DFT results

At the r2SCAN level, Sn$_{3}$Te$_{2}$I$_{2}$ (space group No. 12) shows a unit cell volume (Z = 2) of 536.3 Å³ and a volume per atom of 38.31 Å³. According to r²SCAN+rVV10, Te3Se3 (space group Cm) has a unit cell volume of 414.2 Å³, a number of formula units Z of 2 and a volume per atom of 34.52 Å³.